Simulation summary

Crystal; Space group; Theory; N(EF) [per eV per atom]
Ag4Mg5Sr2; Immm; r²SCAN; 0.48
FeTi3B7; Cmcm; r²SCAN; 0.33
In2ZnPt2NiZr3; Amm2; r²SCAN; 0.30
Al6Ag; P-1; r²SCAN; 0.36
PtIrRuNi; P4mm; r²SCAN; 0.90
PbZn2As2; P-3m1; r²SCAN; 0.052
Fe6CrV; Pm-3; r²SCAN; 0.57
Y2W3Si4; P21/c; r²SCAN; 0.27
SnGa2ZnSr; Imm2; r²SCAN; 0.18
PtLuP; P-6m2; r²SCAN; 0.32
Al5Ir2Ca; Immm; r²SCAN; 0.42
ZnAu3Zr; C2/m; r²SCAN; 0.25
Pt2InSn; P-6m2; r²SCAN; 0.34
CuNb4S8; P63/mmc; r²SCAN; 0.54
GaNi4La2Sb3; P-4m2; r²SCAN; 0.47
PtIrZr2; Pmc21; r²SCAN; 0.79